Computed values

Task: estimate the DFT-r2SCAN result for F6MgNa3 (space group #148).
Answer: formation enthalpy -2.85 eV per atom

Q: What does DFT-HSE06 give for Nb7Ti (space group #139)?
A: The formation enthalpy is 0.03 eV per atom.

Task: estimate the DFT-r2SCAN result for Lu2Si2O7 (space group P-1).
Answer: formation enthalpy -3.45 eV per atom

Task: estimate the DFT-HSE06 result for Au2HgSSe3Sn (space group #8) (remark: doubtful: it includes the strain energy of another functional's geometry).
Answer: formation enthalpy -0.17 eV per atom